{"formula": "tetragonal Cu₂HgPbTe₄", "sg": "I4̄2m", "xc": "optB86b-vdW", "D(E) averaged from about 0.4 eV below to about 0.4 eV above EF [states/eV per atom]": 0.379}
{"formula": "rhombohedral Mg₂In₃MnS₈", "sg": "R3̄m", "case": "at 1.5 GPa", "xc": "PBEsol+SOC", "D(E) averaged from about 0.4 eV below to about 0.4 eV above EF [states/eV per atom]": 0.152, "maximum site-projected spin moment [Bohr magnetons]": 3.714, "largest single-atom μ_orb (magnitude) [Bohr magnetons]": 0.000}
{"formula": "Ta6MoW4Co", "sg": "Imm2", "xc": "r2SCAN+rVV10", "D(E) averaged from about 0.4 eV below to about 0.4 eV above EF [states/eV per atom]": 0.598}
{"formula": "CoO", "sg": "Cmc21", "measured": "CoO (NaCl type): ordered moment = 3.8 μB (for Co, low temperature, type 2 structure, moment 11.5 deg from [001], neutron diffraction)", "xc": "PBEsol+SOC", "D(E) averaged from about 0.4 eV below to about 0.4 eV above EF [states/eV per atom]": 0.847, "maximum site-projected spin moment [Bohr magnetons]": 1.942, "largest single-atom μ_orb (magnitude) [Bohr magnetons]": 0.119}
{"formula": "SnGe", "sg": "P-4m2", "case": "Mn substituting for Sn (site 1 of 2), 1 in 16", "xc": "r2SCAN meta-GGA", "D(E) averaged from about 0.4 eV below to about 0.4 eV above EF [states/eV per atom]": 0.170, "spin polarization near the Fermi level [%]": 12.97, "total magnetic moment per cell [Bohr magnetons]": 4.126, "maximum site-projected spin moment [Bohr magnetons]": 4.063}
{"formula": "orthorhombic CuMn₂Sn₂", "sg": "Pmma", "case": "point defect Al_Sn (6-fold site), 25% Al-doped", "xc": "DFT (PBEsol)", "D(E) averaged from about 0.4 eV below to about 0.4 eV above EF [states/eV per atom]": 0.672, "spin polarization near the Fermi level [%]": -1.32, "total magnetic moment per cell [Bohr magnetons]": 7.579, "maximum site-projected spin moment [Bohr magnetons]": 2.303}
{"formula": "hexagonal NbCo₂", "sg": "P6₃/mmc", "case": "(0001) in-plane biaxial strain of +0.8%", "xc": "r2SCAN meta-GGA", "D(E) averaged from about 0.4 eV below to about 0.4 eV above EF [states/eV per atom]": 1.288, "spin polarization near the Fermi level [%]": -12.61, "maximum site-projected spin moment [Bohr magnetons]": 1.611}
{"formula": "orthorhombic B₅N₃AsP", "sg": "Amm2", "xc": "HSE06 hybrid DFT", "D(E) averaged from about 0.4 eV below to about 0.4 eV above EF [states/eV per atom]": 0.097}
{"formula": "monoclinic Lu₂Br₅", "sg": "P2₁/m", "xc": "r2SCAN+D3(BJ)", "remark": "doubtful: the average over energy may be far from the value at the Fermi level itself, and can even change the other way", "D(E) averaged from about 0.4 eV below to about 0.4 eV above EF [states/eV per atom]": 0.363}
{"formula": "rhombohedral WB₂", "sg": "R3̄m", "xc": "BLYP", "D(E) averaged from about 0.4 eV below to about 0.4 eV above EF [states/eV per atom]": 0.280}
{"formula": "1T-PdTe₂", "case": "point defect Ni_Pd, 1-in-9 replacement", "xc": "HSE06 hybrid DFT", "D(E) averaged from about 0.4 eV below to about 0.4 eV above EF [states/eV per atom]": 0.362}
{"formula": "MgLaIrGe2", "sg": "F222", "case": "F222 order", "xc": "optPBE-vdW", "D(E) averaged from about 0.4 eV below to about 0.4 eV above EF [states/eV per atom]": 0.489}